Calculated properties

| Crystal | Symmetry | Theory | Remark | Result |
|---|---|---|---|---|
| RuNiAl$_{3}$ | I4mm, tetragonal | PET-OMat-S (machine-learned potential) | - | cell volume 133.2 Å³; number of atoms in the cell 10 |
| tolbachite (CuCl$_{2}$) | - | r2SCAN+D3(BJ) | - | cell volume 128.2 Å³; number of atoms in the cell 6 |
| AuIn | P$\bar{1}$, triclinic | GGA-PBEsol | - | conventional cell volume 84.48 Å³; number of formula units Z 2 |
| TaSiGe$_{2}$ | P$\bar{4}$m2, tetragonal | BEEF-vdW | - | conventional cell volume 96.77 Å³; number of formula units Z 1; volume per atom 24.19 Å³ |
| Ca$_{3}$BN$_{3}$ | P4/mmm, tetragonal | HSE06 hybrid DFT | - | cell volume (7 atoms) 102.6 Å³; volume per atom 14.66 Å³ |
| HfWO5 | I4mm | GGA-PBEsol | - | unit-cell volume 264.8 Å³; number of formula units Z 2 |
| Zr$_{2}$TiTaS$_{8}$ | P$\bar{3}$m1, trigonal | r2SCAN+D3(BJ) | - | volume of the conventional unit cell (Z = 1) 250.8 Å³; volume per atom 20.90 Å³ |
| LaRhGa$_{4}$Si$_{2}$ | P4/mmm, tetragonal | HSE06 hybrid DFT | - | cell volume 146.2 Å³; number of formula units Z 1 |
| La$_{2}$CSe | P6$_{3}$/mmc, hexagonal | r2SCAN meta-GGA | - | conventional cell volume (Z = 2) 200.6 Å³; volume per atom 25.07 Å³ |
| SrTiO$_{2}$Se | Pmm2, orthorhombic | PET-OMat-S (machine-learned potential) | - | volume of the unit cell (Z = 1) 91.24 Å³ |
| Gd$_{4}$Mn$_{2}$P$_{5}$ | P$\bar{3}$m1, trigonal | PBE+U | - | unit cell volume 226.1 Å³; number of atoms in the cell 11 |
| Ba$_{2}$Cd$_{3}$Bi$_{4}$ | Cmce, orthorhombic | r2SCAN meta-GGA | - | volume of the conventional unit cell 1161 Å³; number of atoms in the cell 36 |
| ScInGa$_{2}$B$_{4}$N$_{8}$ | C2, monoclinic | PET-OMat-S (machine-learned potential) | - | unit cell volume 287.5 Å³; number of atoms in the cell 32 |
| SnSi$_{2}$Ge$_{3}$ | P3m1, trigonal | PET-OMAD-S (machine-learned potential) | - | unit cell volume 141.6 Å³; number of atoms in the cell 6 |
| PdCo2PtSn2 | P3m1 | r2SCAN+rVV10 | - | unit-cell volume (Z = 1) 93.31 Å³; volume per atom 15.55 Å³ |
| CsAgTeSe$_{2}$ | C2/m, monoclinic | r2SCAN+rVV10 | - | unit-cell volume 629.4 Å³; number of formula units Z 4 |
| K$_{2}$Pt$_{3}$Te$_{4}$ | Fmmm, orthorhombic | HSE06 hybrid DFT | - | unit cell volume (36 atoms) 1132 Å³; volume per atom 31.45 Å³ |
| Ag$_{2}$ClI | P4mm, tetragonal | GFN1-xTB (tight binding) | doubtful: it relaxed to a cell whose proportions differ from the given one's by over 8% | volume of the unit cell 103.8 Å³; number of formula units Z 1 |
| SrAu$_{4}$In$_{4}$ | P4/nbm, tetragonal | r2SCAN meta-GGA | - | unit cell volume 445.7 Å³; number of atoms in the cell 18 |
| Ba4Ge2SeS7 | P1 | r2SCAN meta-GGA | - | unit-cell volume (14 atoms) 398.9 Å³; volume per atom 28.49 Å³ |
| Ba$_{2}$BiInS$_{5}$ | Cmc2$_{1}$, orthorhombic | r2SCAN+D4 | - | unit-cell volume 985.3 Å³; number of atoms in the cell 36 |
| Mg$_{3}$PBr$_{3}$ | Pm$\bar{3}$m, cubic | SCAN+rVV10 | - | cell volume V (7 atoms) 156.7 Å³; volume per atom 22.39 Å³ |
| Cu$_{4}$TaNb$_{3}$O$_{12}$ | C2, monoclinic | r2SCAN meta-GGA | - | conventional cell volume 549.6 Å³; number of atoms in the cell 40 |
| GeSi$_{5}$ | I$\bar{4}$m2, tetragonal | GFN1-xTB (tight binding) | - | unit-cell volume (12 atoms) 268.2 Å³ |